Simulation summary

Within PET-OMat-S (machine-learned potential), Mg₃ZnO₄ (space group P6̄m2, No. 187) is found to have a conventional cell volume of 92.00 Å³ and a number of formula units Z of 1.